Formula & Space group & Functional & Result & expt. \\
\hline
orthorhombic Ag$_{4}$AuZn$_{3}$ & Pmm2, orthorhombic & r2SCAN meta-GGA & distance to the convex hull 41 meV/atom; E$_{coh}$ 2.47 eV per atom; Fermi-level density of states 0.25 per eV per atom; γ$_{bare}$ 4.72 mJ/(mol K²); theoretical density 10.58 g/cm^3; E$_{form}$ (SOC) -0.054 eV per atom & - \\
hexagonal Al$_{12}$CaO$_{19}$ & P6$_{3}$mc, hexagonal & r2SCAN meta-GGA & phonon contribution to the entropy (T = 50 K) 10 J/(mol K); phonon contribution to the entropy (T = 100 K) 58 J/(mol K); phonon contribution to the entropy (T = 200 K) 211 J/(mol K); phonon contribution to the entropy (T = 298 K) 387 J/(mol K); phonon contribution to the entropy (T = 600 K) 822 J/(mol K); phonon contribution to the entropy (T = 1000 K) 1197 J/(mol K) & Al12CaO19 (hibonite, P63/mmc): standard entropy = 388.91 J/(mol K) (298 K) \\
trigonal Bi$_{2}$PdPt & P-3m1, trigonal & PBEsol+DMFT & Sommerfeld coefficient 4.944 mJ/(mol K²) & - \\
cubic AgCaSnSr & F-43m, cubic & r2SCAN meta-GGA & distance to the convex hull 87 meV/atom; E$_{coh}$ 3.04 eV per atom; Fermi-level density of states 0.55 per eV per atom; γ$_{bare}$ 5.20 mJ/(mol K²); theoretical density 5.09 g/cm^3; E$_{form}$ (SOC) -0.536 eV per atom & - \\
cubic Mg$_{6}$S$_{8}$Zr & Fm-3m, cubic & PBEsol, harmonic, at constant volume & harmonic lattice specific heat at 298 K computed with the PBEsol functional 339 J/(mol K) & - \\
hexagonal Al$_{2}$FeHf$_{6}$ & P-62m, hexagonal & r2SCAN meta-GGA & distance to the convex hull 13 meV/atom; E$_{coh}$ 5.82 eV per atom; Fermi-level density of states 0.88 per eV per atom; γ$_{bare}$ 18.81 mJ/(mol K²); theoretical density 11.18 g/cm^3; E$_{form}$ (SOC) -0.268 eV per atom & - \\
monoclinic Ag$_{2}$Ga$_{7}$Zn$_{2}$ & C2/c, monoclinic & r2SCAN meta-GGA & distance to the convex hull 90 meV/atom; E$_{coh}$ 2.52 eV per atom; Fermi-level density of states 0.29 per eV per atom; γ$_{bare}$ 7.6 mJ/(mol K²); theoretical density 6.95 g/cm^3 & - \\
cubic Ba$_{4}$O$_{12}$Pu$_{3}$Sr & Im-3m, cubic & r2SCAN meta-GGA & distance to the convex hull 37 meV/atom; E$_{coh}$ 5.86 eV per atom; Fermi-level density of states 0.75 per eV per atom; γ$_{bare}$ 35.4 mJ/(mol K²); theoretical density 7.55 g/cm^3; E$_{form}$ (SOC) -3.214 eV per atom & - \\
orthorhombic AlInN$_{4}$Sc$_{2}$ & Cmmm, orthorhombic & PET-OMAD-S (machine-learned potential) & frequency of the lowest Γ-point optical mode (negative values denote imaginary frequencies) 139.9 1/cm; direction-averaged CLTE at 300 K 9.857 ×10⁻⁶ K⁻¹; average Grüneisen parameter at 300 K 1.978; C$_{P}$(T = 300 K) 159.28 J/(mol K); entropy at 298.15 K 144.00 J/(mol K) & - \\
tetragonal NiSe$_{4}$Y$_{5}$ & I4/m, tetragonal & r2SCAN meta-GGA & distance to the convex hull 33 meV/atom; E$_{coh}$ 5.25 eV per atom; Fermi-level density of states 0.52 per eV per atom; γ$_{bare}$ 12.2 mJ/(mol K²); theoretical density 5.68 g/cm^3 & - \\
rhombohedral Ag$_{3}$S$_{3}$SeV & R3m, rhombohedral & r²SCAN+rVV10 & heat capacity at constant volume (50 K) 68.8 J/(mol K); heat capacity at constant volume (100 K) 117.6 J/(mol K); heat capacity at constant volume (200 K) 166.4 J/(mol K); heat capacity at constant volume (298 K) 182.4 J/(mol K); heat capacity at constant volume (600 K) 195.2 J/(mol K); heat capacity at constant volume (1000 K) 197.6 J/(mol K) & - \\
HfTi5Sn2O & Cm & PBEsol+DMFT & Sommerfeld coefficient 27.972 mJ/(mol K²) & - \\